Simulation summary

Task: estimate the r2SCAN+rVV10 result for C17H19NO2 (P-1).
Answer: unit cell volume 696.5 Å³ and number of formula units Z 2

Task: estimate the GGA-PBE result for Ag2Li2Cl3Br (Pmm2).
Answer: unit cell volume 166.5 Å³ and number of formula units Z 1